Rh2CoCu2Al5 [Amm2, No. 38]
functional: MACE-MPA-0 (machine-learned potential)
cell volume: 260.4 Å³
number of formula units Z: 2

CrMn12Ni3Si26 [P1]
functional: r2SCAN
unit cell volume (Z = 1): 502.3 Å³

omega-phase titanium
functional: MEAM (force field)
conventional cell volume (3 atoms): 53.24 Å³

Hf6Hg2Se [P-62m, No. 189]
functional: r2SCAN
cell volume (9 atoms): 186.8 Å³

SrCu2Al [R-3m]
functional: r2SCAN
unit-cell volume (hexagonal axes, Z = 3): 253.7 Å³

TaNbC2 [P3m1, No. 156]
functional: PET-OMAD-S (machine-learned potential)
conventional cell volume: 131.9 Å³
number of atoms in the cell: 12
volume per atom: 10.99 Å³

BaCaLa2Co [P4/mmm]
functional: r2SCAN
volume of the unit cell (Z = 1): 183.5 Å³

TaTiW2 [P4/mmm, No. 123]
functional: EAM (force field)
unit cell volume (Z = 1): 66.88 Å³

Ti2RuCu [P4mm, No. 99]
functional: r2SCAN+D3(BJ)
unit cell volume (4 atoms): 56.41 Å³

In3MoF6 [Fm-3m]
functional: r2SCAN+U
cell volume V (40 atoms): 766.4 Å³

Rb2SnZn2Te4 [C2/m, No. 12]
functional: PET-MAD-S 1.6 (machine-learned potential)
unit cell volume (Z = 2): 616.0 Å³
volume per atom: 34.22 Å³

CdHgSe2 [R3m, No. 160]
functional: LDA
cell volume (hexagonal axes): 332.0 Å³
number of atoms in the cell: 12